Formula  Space group  Theory  Result
sulvanite-type copper tantalum sulfide  -  HSE06  total spin moment 0.00 μB/formula unit
Rb2TlAlH6  Fm-3m  r2SCAN  total spin moment per formula unit 0.00 μB
strontium magnesium molybdate  I4/m  r2SCAN+U  net moment per formula unit 0.00 μB
NiFe intermetallic  R-3m  PBE  net magnetic moment 3.23 μB/formula unit